DFT results

Compound & Space group & Functional & R(450 nm) [%] & R(550 nm) [%] & R(633 nm) [%] & R(650 nm) [%] \\
\hline
rhombohedral ordered Sc₂RhIn₀.₅Ga₀.₅ & R3̄m & r2SCAN meta-GGA & 42 & 28 & 30 & 33 \\
MgPd3 & Pmmn & r2SCAN meta-GGA & 54 & 58 & 58 & 58 \\
Sc3PSe2 & C2/m & r2SCAN meta-GGA & 24 & 19 & 19 & 21 \\
cubic ZnIrRhNb & F4̄3m & r2SCAN meta-GGA & 53 & 48 & 51 & 50 \\
Ce5Al & P6/mmm & r2SCAN meta-GGA & 60 & 65 & 65 & 65 \\
tetragonal Nb₂Ta₂BaO₆ & P4/mmm & r2SCAN meta-GGA & 35 & 43 & 35 & 35 \\
rhombohedral SnTiS₂ & R3̄m & r2SCAN meta-GGA & 45 & 55 & 54 & 53 \\
monoclinic Ag₃PdCa & P2₁/m & r2SCAN meta-GGA & 49 & 57 & 69 & 71 \\
tetragonal La₂CaP₂ & P4/mbm & r2SCAN+rVV10 & 34 & 32 & 34 & 34 \\
tetragonal PdMoNb₁₄ & P4/mmm & r2SCAN meta-GGA & 58 & 64 & 67 & 68 \\
tetragonal Ru₂MoMg & P4/mmm & r2SCAN meta-GGA & 57 & 59 & 59 & 59 \\
tetragonal Al₄Co₅Mn & P4/mmm & r2SCAN meta-GGA & 45 & 45 & 46 & 47 \\
tetragonal Al₃MgSc₄ & P4/mmm & r2SCAN meta-GGA & 55 & 60 & 60 & 60 \\
tetragonal Sn₂SbSe & P4/mmm & r2SCAN+rVV10 & 73 & 69 & 72 & 73 \\
orthorhombic Ir₂MgSi & Cmcm & r2SCAN meta-GGA & 48 & 46 & 42 & 45 \\
orthorhombic In₂Pt₃Pd₃ & Pmmm & r2SCAN meta-GGA & 60 & 65 & 66 & 67 \\
orthorhombic ZnPdMg₂ & Cmcm & r2SCAN meta-GGA & 67 & 70 & 72 & 73 \\
orthorhombic Ag₃PdBa₂ & Fmmm & r2SCAN meta-GGA & 42 & 50 & 51 & 51 \\
ScHf2Zn6 & P6/mmm & r2SCAN meta-GGA & 40 & 46 & 51 & 52 \\
tetragonal Al₇ZnCa₂ & P4̄m2 & r2SCAN meta-GGA & 68 & 61 & 60 & 59 \\
Heusler GaNbRu₂ & - & r2SCAN meta-GGA & 60 & 55 & 54 & 54 \\
orthorhombic Ni₃Sr₂P₃ & Immm & r2SCAN meta-GGA & 40 & 47 & 45 & 46 \\
orthorhombic Mo₆Ta₅Hf & Immm & r2SCAN meta-GGA & 47 & 49 & 52 & 54 \\
CaNiGa & Pnma & r2SCAN meta-GGA & 48 & 52 & 55 & 58 \\